DFT results

Task: estimate the PBEsol result for tetragonal HfTaC<sub>2</sub> (space group P4/nmm).
Answer: formation energy -0.9 eV per atom

Q: What does revPBE give for cubic AgCNi<sub>3</sub> (space group Pm-3m)?
A: The net magnetic moment is 0.1 μB per atom.

Task: estimate the r²SCAN+rVV10 result for rhombohedral Li<sub>7</sub>Ca<sub>6</sub> (space group R-3m).
Answer: net magnetic moment 0.0 μB per atom

Task: estimate the r2SCAN result for tetragonal Mg<sub>2</sub>SnS<sub>4</sub> (space group I-4).
Answer: calculated band gap 2.5 eV
In experiments on Mg2SnS4 (orthorhombic, Pnma), the band gap is 2.05 eV (approximate).